Calculated properties

| Compound | Symmetry | Method | Unit cell volume [Å³] | Number of formula units Z |
|---|---|---|---|---|
| triclinic Cu₂Fe₃Sn(PO₄)₆ | #1 | r2SCAN+U | 435.6 | 1 |